DFT results

According to r2SCAN, LaZn12 (I4/mmm) (remark: metallic, and in good metals electrons carry most of the heat) has a K/μ of 1.49, a longitudinal sound velocity of 4.73 km/s, a transverse acoustic velocity of 2.82 km/s, a v_m of 3.12 km/s, a T_Debye of 370 K and a minimum lattice thermal conductivity κ_min of 0.92 W/m·K.
At the HSE06 level, SrTe2F11 (Ibam) shows a theoretical VBM–CBM gap of 1.4 eV.
At the r2SCAN level, PtCu2AuZn4 (Pmm2) shows an atomic volume of 14 Å³/atom.
According to r2SCAN, the (010) TmNiSi2 surface (Cmcm) (outermost layer Si, subsurface Tm) has a surface relaxation Δz of the outer Si atoms (relative to the slab center, outward positive) of -0.07 Å.
According to r2SCAN with HSE06 band edges, a vacancy on the oxygen sublattice in TiSn3O8 (Immm) (Wyckoff position 8m at (0.24, 0, 0.19), chemical-potential limit giving the lowest defect formation energy) (remark: further charges may be stable) has a formation energy (charge +2, Fermi level at VBM) of -3.39 eV, a formation energy (charge +1, Fermi level at VBM) of -0.66 eV and a formation energy (charge 0, Fermi level at VBM) of 1.71 eV.
At the r2SCAN+rVV10 and r2SCAN level, BaCu2SnSe4 (Ama2) shows a largest squared electromechanical coupling factor for thickness-shear vibration of 0.8 %, a maximum clamped-film piezoelectric constant e_31,f of 0.34 C m⁻² and a maximum piezoelectric energy-harvesting figure of merit (FOM) of 1.0 GPa.
According to HSE06, Y6ScInN8 (P2/m) (-0.5% biaxial strain in the (100) plane) has a theoretical VBM–CBM gap of 1.5 eV.
At the r2SCAN with HSE06 band edges level, In on Ga's site in InGa7N8 (Cm) (site 2a at 0.09 0 0.67, in equilibrium with the phases into which the crystal would decompose) shows a formation energy with the Fermi level at midgap of 0.22 eV.
According to r2SCAN, Hf3Co8Cu (Cmcm) has an atomic volume of 13 Å³/atom.
According to PET-OMat-S (machine-learned potential), AuSnSb (F-43m) has an E_form of -0.1 eV/atom.
At the r2SCAN with HSE06 band edges level, interstitial vanadium in Bi4V2O11 (P-1) (remark: further charges may be stable) shows a number of singly occupied orbitals in the +5 charge state of 0.00 and a number of singly occupied orbitals in the +4 charge state of 1.
According to r2SCAN+rVV10, NH4(C2HO4)(C2H2O4)·2H2O (P-1) has a nitrogen electric field gradient (V_zz) of 0.37 ×10²¹ V/m², a (V_xx − V_yy)/V_zz at the N site of 0.68, a N quadrupolar coupling constant C_Q (absolute value) of 0.181 MHz and a highest pure quadrupole resonance frequency of nitrogen of 0.166 MHz.
At the HSE06 level, KPbHF6 (P1) shows a theoretical E_g (direct) of 5.36 eV, a theoretical band gap including spin-orbit coupling of 5.24 eV and a theoretical minimum vertical band gap in the presence of SOC of 5.37 eV.
According to r2SCAN, V5CrGa2 (I4/mmm) has a PDOS(E_F) of vanadium 3d orbitals per eV per atom of V of 0.74, a PDOS(E_F) of chromium 3d orbitals per eV per atom of Cr of 0.35, a PDOS(E_F) of gallium 4s orbitals per eV per atom of Ga of 0.012 and a PDOS(E_F) of gallium 4p orbitals per eV per atom of Ga of 0.058.
According to r2SCAN, BaIrZn2Ge (P4/mmm) has a barium electric field gradient (V_zz) of -1.23 ×10²¹ V/m², a (V_xx − V_yy)/V_zz at the Ba site of 0.00, a Ba quadrupolar coupling constant C_Q (absolute value) of 7.04 MHz, a highest pure quadrupole resonance frequency of barium of 3.52 MHz, a zinc electric field gradient (V_zz) of -15.8 ×10²¹ V/m² and a (V_xx − V_yy)/V_zz at the Zn site of 0.26.
According to r2SCAN, NiRhSn2 (Pmc2_1) has a mean atoms-in-molecules (AIM) basin volume for Ni of 14.4 Å³, a mean atoms-in-molecules (AIM) basin volume for Rh of 18.8 Å³ and a mean atoms-in-molecules (AIM) basin volume for Sn of 18.8 Å³.
At the r2SCAN level, GaGeAsSe (P3m1) (remark: signs depend on the cell's orientation) shows a second-order NLO tensor element d33 of 23.5 pm/V, a second-order NLO tensor element d31 of 22.6 pm/V and a second-order NLO tensor element d22 of 17.1 pm/V.
According to r2SCAN, Nb2Ni2In (P42/mnm) has a nickel electric field gradient (V_zz) of -1.88 ×10²¹ V/m², a (V_xx − V_yy)/V_zz at the Ni site of 0.54, a Ni quadrupolar coupling constant C_Q (absolute value) of 7.37 MHz, a highest pure quadrupole resonance frequency of nickel of 3.86 MHz, an indium electric field gradient (V_zz) of 10.7 ×10²¹ V/m² and a (V_xx − V_yy)/V_zz at the In site of 0.00.
According to PBEsol, beta-SrCN2 (pressure: 2 GPa) (remark: without LO-TO splitting) has a highest phonon wavenumber at q = 0 (without LO–TO splitting) of 2064 cm-1.
According to r2SCAN, Ba3Ca2Mg7 (R-3m) has a per-atom electron population of the occupied Ba(5p) states of 6.0 and a centre of gravity of the occupied Ba 5p states with respect to the Fermi energy of -14.25 eV.
At the r2SCAN level, Ti3Ta3C2N4 (P3m1) shows an atomic volume of 10 Å³/atom.
According to HSE06, substitutional boron on the silicon site in melt-quenched amorphous Si42.86N57.14 (avg. over sites) (remark: this method failed its lab check in oxides; a learned potential made the glass; the carrier often lies away from the defect) has a charge-state transition level (0/−) referenced to the VBM of 0.82 eV and a charge-state transition level (0/−) under the CBM of 3.39 eV.
According to r2SCAN+rVV10, KNdSiS4 (P2_1) has a splitting of the top two valence bands of 0.07 eV.
At the HSE06 level, CaMgSn2O6 (C2/m) (superlattice period 2 + 2) shows an E_form of -2.1 eV/atom.
According to r2SCAN with HSE06 band edges, antisite titanium on the zirconium sublattice in ordered Zr0.75Ti0.25O2 (I-42m) (4d site at (0, 0.5, 0.25)) (remark: further charges may be stable) has a charge-state transition level (3+/2+) referenced to the VBM of 0.82 eV, a charge-state transition level (3+/2+) under the CBM of 4.31 eV, a charge-state transition level (2+/0) referenced to the VBM of 0.90 eV, a charge-state transition level (2+/0) under the CBM of 4.23 eV, a charge-state transition level (0/−) referenced to the VBM of 4.25 eV and a charge-state transition level (0/−) under the CBM of 0.88 eV.
According to PBEsol, LiZn2ScO4 (Ama2) has a CBM effective mass of 0.42 m₀.
According to r2SCAN+rVV10, quasi-harmonic to first order, niningerite (MgS) has an average linear CTE at room temperature (r2SCAN) of 15.0 10⁻⁶/K, a r2SCAN average linear TEC in the range 300–1000 K of 16.2 10⁻⁶/K, a Grüneisen γ (300 K, r²SCAN) of 1.69 and an α_V B_T (300 K, r²SCAN) of 3.58 MPa/K. As measured, it has a linear thermal expansion coefficient of 14.6 10⁻⁶/K (cubic).
At the r2SCAN level, HfNiZn (P-62m) shows a modulus of rigidity of 50.7 GPa, an elastic modulus of 137 GPa, a Poisson's ratio ν of 0.35, a density of 11.2 g/cm3, a bulk modulus −V(∂P/∂V) of 154 GPa and a Ranganathan–Ostoja-Starzewski anisotropy index of 1.7.
At the r2SCAN and r2SCAN+rVV10 level, SrCaZnAs2 (Cmc2_1) shows an ε_∞ of 9.12, an ionic dielectric constant ε_ion of 6.88, a refraction index of 3.02, a birefringence δ of 0.071, a sub-gap reflectivity R of 0.253 and a clamped-ion polarisability of 21.5 Å³ per formula unit.
According to r2SCAN+rVV10, Cs2AgAmI6 (Fm-3m) has an absolute value of the spin moment μ_S at the Am site (SOC included) of 5.88 Bohr magnetons and a total spin mag. moment incl. SO coupling of 5.88 μB per formula unit.
According to r2SCAN, Pu2Pt2In (P4/mbm) has a theoretical band gap including spin-orbit coupling of 0.00 eV.
According to r2SCAN, Pd2RhTe4 (C2/m) has an ω_p of 3.87 eV, a square root of the mean-square Fermi velocity of 5.23 ×10⁵ m/s, a ρ·λ of 18.4 ×10⁻¹⁶ Ω m², a minimum unscreened plasma frequency of 3.18 eV, a maximum Drude plasma frequency of 4.57 eV and a ρλ product along the best axis of 13.7 ×10⁻¹⁶ Ω m².